Within r²SCAN with HSE06 band edges, the Ge<sub>i</sub> defect in γ-magnesium orthogermanate (remark: further charges may be stable) is found to have a transition level ε(4+/2+) measured from the VBM of 1.95 eV, a transition level ε(4+/2+) measured down from the CBM of 3.28 eV, a transition level ε(2+/+) measured from the VBM of 3.66 eV, a transition level ε(2+/+) measured down from the CBM of 1.56 eV, a transition level ε(+/0) measured from the VBM of 3.71 eV and a donor ionization energy (+/0) of 1.51 eV.

Within PET-OMAD-S (machine-learned potential), Mg3Pb3Se5Te (P3m1) (on the lattice of Mg3Cd3Se5Te) is found to have a lowest zone-center optical phonon frequency (negative if imaginary) of -31.55 1/cm.

Within r²SCAN+rVV10, Al2 Nb3 (P4/mbm) is found to have a net spin moment of 0.00 μB/atom.

Au2 In1 Sn1 (P-6m2) (superlattice, 1/1 stacking) was studied in HSE, where its formation energy per atom equals -0.20 eV atom⁻¹.

Within r²SCAN+DMFT at 600 K with a fixed double counting, Co4 Y3 (Immm) is found to have a light transmittance τ<sub>v</sub> (metal film, thickness 10 nm, DMFT) of 20 %, a band gap in the paramagnetic state (DMFT optics) of 0.0 eV, a DMFT optical conductivity integrated up to 0.5 eV, normalized to the band-structure value of 98 %, a DMFT absorption coefficient at 5000 nm of 19.8 per μm, a reflectivity at 5000 nm (DMFT) of 77 % and an α<sub>sol</sub> (flat surface, DMFT) of 39.1 %.

Within r²SCAN, Al1 As3 Li4 Zn1 (Cm) is found to have a crystallographic density D<sub>x</sub> of 3.63 g/cm³, a formation energy ΔE<sub>cp</sub> relative to the most competing phases of -25 meV per atom and an E<sub>coh</sub> of 2.96 eV atom⁻¹.

Within r²SCAN, O9 Se1 Th1 V2 (Pbcm) is found to have an electron effective mass m<sub>e</sub>* along the c direction of 3.4 m0, an effective mass of electrons along the crystallographic a axis of 7.0 m0 and an electron effective mass along b of 12 m0.

NaGeBO4 (I-4) was studied in r²SCAN, where its elastic shear modulus equals 50 GPa and its Young modulus equals 129 GPa.

Within r²SCAN, ordered ZnSe<sub>0.25</sub>S<sub>0.75</sub> (P-43m) is found to have a CBM effective mass of 0.19 m0.

ordered SrAu<sub>3</sub>In<sub>0.5</sub>Al<sub>0.5</sub> (C2/m) was studied in r²SCAN, where its 400–700 nm absorption cross section per volume of a sphere in water in the small-particle limit equals 27 μm²/μm³ and its 700–1350 nm absorption cross section per volume of a sphere in water in the small-particle limit equals 4.1 μm²/μm³.

NiGaCr4Se8 (F-43m) (at 300 K) was studied in r²SCAN, where its lattice thermal conductivity (k<sub>L</sub>) equals 10 W/(m K), its lattice thermal conductivity κ<sub>l</sub> in the absence of isotopic disorder equals 10 W/(m K), its phonon thermal conductivity κ<sub>ph</sub> in grains of size 100 nm equals 5.1 W/(m K), its thermal diffusivity of the lattice equals 5.3 mm²/s, its constant-volume volumetric heat capacity ρc_v equals 1.90 MJ/(m³ K) and its heat-capacity-weighted anharmonic linewidth-to-frequency ratio in percent equals 0.56.

Within r²SCAN, BaMg2Sn2 (P4/nmm) is found to have a theoretical band gap in the presence of spin-orbit coupling of 0.00 eV.

Ag3 Cl8 Cr1 (C222) was studied in r²SCAN+U+rVV10, where its formation energy per atom equals -0.81 eV atom⁻¹.

Ca1 F1 Sb1 Zn1 (P4/nmm) was studied in HSE06+SOC, where its S<sub>undoped</sub>(600 K) with DOS scattering equals -555 μV K⁻¹ and its S<sub>undoped</sub>(900 K) with DOS scattering equals -403 μV K⁻¹.

Br2 Cl4 Cs1 Nb1 Rb1 (I-4m2) was studied in r²SCAN-L, where its density of states N(E) averaged over approximately E<sub>F</sub> ± 0.2 eV equals 1.271 states/eV per atom.

Within r²SCAN, La4GaSnO (Cmcm) is found to have an average Bader volume of La of 26.1 Å3, an average Bader volume of Ga of 39.3 Å3, an average Bader volume of Sn of 46.0 Å3 and an average Bader volume of O of 13.4 Å3.

Within r²SCAN, LaPuCd2Sb2O2 (P4mm) is found to have an electric field gradient (EFG) V<sub>zz</sub> at oxygen nuclei of -0.39 ×10²¹ V/m², an asymmetry parameter η of the O EFG tensor of 0.50, an O quadrupolar coupling constant C<sub>Q</sub> (absolute value) of 0.239 MHz and a highest pure quadrupole resonance frequency of oxygen of 0.069 MHz.

Within r²SCAN+SOC, Mg1 Ni9 Zr2 (P4/mmm) is found to have a μ₀M_spin of 0.09 T.

Within r²SCAN, Hf6RuRh5 (Cmmm) is found to have an electric field gradient (EFG) V<sub>zz</sub> at ruthenium nuclei of -1.44 ×10²¹ V/m², an asymmetry parameter η of the Ru EFG tensor of 0.31, a Ru quadrupolar coupling constant C<sub>Q</sub> (absolute value) of 16.1 MHz and a highest pure quadrupole resonance frequency of ruthenium of 4.73 MHz.

Within r²SCAN+rVV10, Ag1 P2 Se6 V1 (P1) is found to have a vibrational Helmholtz energy A<sub>vib</sub> at 50 K of 33 meV per atom, a vibrational Helmholtz energy A<sub>vib</sub> at 100 K of 28 meV per atom, a vibrational Helmholtz energy A<sub>vib</sub> at 200 K of 7 meV per atom, a vibrational Helmholtz energy A<sub>vib</sub> at 298 K of -25 meV per atom, a vibrational Helmholtz energy A<sub>vib</sub> at 600 K of -165 meV per atom and a vibrational Helmholtz energy A<sub>vib</sub> at 1000 K of -409 meV per atom.

Within HSE06+SOC, As1 K1 Zn1 (P6<sub>3</sub>/mmc) is found to have a Seebeck coefficient S<sub>a</sub> of the undoped material at 600 K of -409 μV K⁻¹, a Seebeck coefficient S<sub>a</sub> of the undoped material at 900 K of -277 μV K⁻¹, a c-axis Seebeck coefficient α<sub>c</sub> (undoped, T = 600 K) of -987 μV K⁻¹ and a c-axis Seebeck coefficient α<sub>c</sub> (undoped, T = 900 K) of -714 μV K⁻¹.

Within r²SCAN, Au1 Gd3 O6 (P-1) (T = 600 K) is found to have a phonon thermal conductivity in the a direction inside one 100 nm grain of 2.2 W/(m K), a grain-interior phonon thermal conductivity parallel to b at 100 nm grain size of 2.5 W/(m K) and a κ<sub>L</sub> along c in a single 100 nm grain of 2.0 W/(m K).

Within SCAN, Mg1 Si2 Y1 Zn1 (Pmmm) is found to have a density of states N(E) averaged over approximately E<sub>F</sub> ± 0.4 eV of 0.295 states/eV per atom.

Within r²SCAN, Ca2 Cu1 Ga4 Zn3 (P-4m2) is found to have a worst-axis resistivity scaling figure of merit ρ<sub>0</sub> × λ of 14.4 ×10⁻¹⁶ Ω m².